Computed values

## ZrTaAl4 in F-43m
r2SCAN results
Drude plasma frequency: 4.27 eV
Fermi-surface rms average of v_F: 5.68 ×10⁵ m/s
ρλ: 16.1 ×10⁻¹⁶ Ω m²

## Ti2Rh2SbAs in Pm, N_As, 1a site at (0.25, 0, 0.24)
r2SCAN with HSE06 band edges results
transition level (3-/4-) above E_v: 1.15 eV
transition level (3-/4-) below E_c: 0.35 eV

## cubic GaAs(100) covered by cubic KZnF3(100), fit 2
r2SCAN+rVV10 results
separation work: 0.881 J m⁻²
shortest interatomic distance across the interface: 1.94 Å
interfacial dipole shift: 0.207 eV

## ScInAl2O6 in P2/m
r2SCAN results
crystal density: 4.47 g/cm3
formation energy with respect to competing phases: 39 meV per atom
energy of cohesion: 6.10 eV atom⁻¹

## PbY2Mn3Te14 in P4mm
r2SCAN+rVV10 results
cell volume per atom: 31.3 A^3/atom

## Hf2RhAu3 in P4mm, +0.5% uniaxial strain parallel to [110]
r2SCAN results
cell volume per atom: 17.8 A^3/atom

## FeRh14Zn in Amm2
r2SCAN results
per-atom electron population of the occupied Fe(3d) states: 6.4
occupied Fe 3d band center relative to the Fermi level: -3.72 eV
per-atom electron population of the occupied Rh(4d) states: 8.2
occupied Rh 4d band center relative to the Fermi level: -3.04 eV
per-atom electron population of the occupied Zn(3d) states: 10
occupied Zn 3d band center relative to the Fermi level: -7.21 eV

## Sc4NCl5 in C2/m
r2SCAN results
real part of the dielectric function at 633 nm: 4.8
imaginary part of the dielectric function at 633 nm: 8.3